Computed values

When Nb3Ru3GeSi2 in P-62m, no. 189 is calculated with r2SCAN meta-GGA, the unit cell volume (Z = 1) is 134.8 Å³ and the volume per atom is 14.98 Å³.
We ran MACE-MPA-0 (machine-learned potential) on ordered Sn0.5Si0.5O2 in P-3m1, no. 164 and found that its unit cell volume is 267.2 Å³ and its number of atoms in the cell is 12.
We ran r2SCAN meta-GGA on HfZr3Pt8 in Immm, no. 71 and found that its volume of the unit cell is 417.6 Å³, its number of formula units Z is 2 and its volume per atom is 17.40 Å³.
We ran r2SCAN meta-GGA on Ba3ZnO4 in R-3c, no. 167 and found that its volume of the conventional unit cell (hexagonal axes, Z = 6) is 894.7 Å³.